| Formula | Space group | Functional | Unit cell volume (60 atoms) [Å³] | Volume per atom [Å³] |
|---|---|---|---|---|
| B₂O₃ | I2₁3, No. 199 | r2SCAN meta-GGA | 2629 | 43.82 |